crystal & space group & method & remark & structural energy difference relative to the I$\bar{4}$3m form [meV per atom] \\
\hline
orthorhombic Cl (chlorine) & Cmce, No. 64 & DFT-LDA & doubtful: it includes the strain energy of another functional's geometry & -123.1 \\